r2SCAN+rVV10 gives tetragonal AcAgSe₂ (I4/mcm, no. 140) a total spin moment of 0.00 μB/formula unit. vdW-DF-cx gives orthorhombic WMoTe₄ (Pmc2₁, no. 26) a magnetic moment of 0.00 μB per formula unit. r2SCAN+rVV10 predicts that rhombohedral Cs₂LaSb₄O₁₂Cl (R3̄, no. 148) has a magnetic moment per formula unit of 0.00 μB. r²SCAN gives triclinic samarium orthoborate (remark: 4f moments left out) a net magnetic moment of 0.00 μB per formula unit. TM predicts that BaCo3Cu2 (P6/mmm) (remark: another spin order may be lower) has a net magnetic moment of 4.04 μB per formula unit. r²SCAN gives trigonal Cd₂MnTe₃ (P3m1, no. 156) a total magnetic moment of 0.00 μB per formula unit. PBE predicts that CrTi6C4Si (P-6m2) (remark: another spin order may be lower) has a total magnetic moment per formula unit of 2.09 Bohr magnetons. r2SCAN+rVV10 gives cubic CrTl (Fd3̄m, no. 227) a total magnetic moment of 0.00 μB/formula unit. MS0 gives orthorhombic Ta₃VPt₄ (Fmm2, no. 42) (remark: another spin order may be lower) a magnetic moment of 0.94 μB per formula unit. r²SCAN gives orthorhombic Hf₃ZrNi₄ (Imm2, no. 44) a total magnetic moment per formula unit of 0.00 μB. PBE gives cubic AcPt (Pm3̄m, no. 221) a magnetic moment per formula unit of 0.00 μB. r²SCAN predicts that rhombohedral Ti₂Be₂InC₂ (R3̄m, no. 166) has a magnetic moment per formula unit of 0.00 μB. r2SCAN+U+rVV10 predicts that monoclinic CsIn₂TiI₆ (Cm, no. 8) has a magnetic moment per formula unit of 0.00 μB. PBEsol gives Mn3Al2C (P4132) a magnetic moment of 4.79 μB/formula unit. PBEsol+SOC gives Re3FeCo4 (I4/mmm) (remark: doubtful; another spin order may be lower) a magnetic moment of 2.95 μB/formula unit. r²SCAN gives cubic Cu₆GaO₈ (Fm3̄m, no. 225) (remark: the magnetic order is undecided) a magnetic moment of 1.00 μB per formula unit. r²SCAN predicts that triclinic BaCuRuO₅ (P1̄, no. 2) has a net magnetic moment of 1.00 μB per formula unit. r²SCAN gives orthorhombic Co₄Pt₃Ni (Immm, no. 71) a magnetic moment per formula unit of 9.67 μB. r²SCAN gives V7MnFe16Ga4Al4 (I4/mmm) a total magnetic moment per formula unit of 2.00 Bohr magnetons. r²SCAN gives LiZn5Sn5VN12 (Pc) a net magnetic moment of 0.00 μB/formula unit. r2SCAN+D4 gives Ag2Au (Cmcm) a total magnetic moment of 0.00 μB/formula unit. r²SCAN gives hexagonal LuNi₅ (P6/mmm, no. 191) a net magnetic moment of 1.83 μB per formula unit. r²SCAN predicts that rhombohedral Ni3Se2 (R32) has a total magnetic moment per formula unit of 0.00 Bohr magnetons. r²SCAN gives Y6AgS4 (C2/m) a total spin moment per formula unit of 0.00 μB.